When tetragonal PmNiSi<sub>3</sub> (I4mm) is calculated with r²SCAN, the unit cell volume (10 atoms) is 162.5 Å³. When cubic TiSi<sub>2</sub> (Fm-3m) is calculated with DFT-LDA, the unit cell volume is 198.7 Å³ and the number of formula units Z is 4. We ran GGA-PBEsol on tetragonal LiAgIn<sub>2</sub>Se<sub>4</sub> (I-4) and found that its unit cell volume is 424.6 Å³, its number of atoms in the cell is 16 and its volume per atom is 26.54 Å³. When orthorhombic LiAg<sub>2</sub>Cl<sub>3</sub> (Cmcm) is calculated with GGA-PBEsol (remark: doubtful: it relaxed to a cell whose proportions differ from the given one's by over 8%), the volume of the conventional unit cell (Z = 4) is 462.1 Å³.